Computed values

crystal & space group & functional & unit-cell volume [Å³] & number of atoms in the cell \\
\hline
platinum tin boride Pt4SnB2 & I4/mcm & r2SCAN & 423.4 & 28 \\
intermetallic Ta2CrMn2Fe & C2/m & PBEsol & 154.0 & 12 \\